Simulation summary

V6SiN7 (R-3m, #166); DFT (r2SCAN) (remark: the magnetic order is undecided); total spin moment: 0.44 μB/formula unit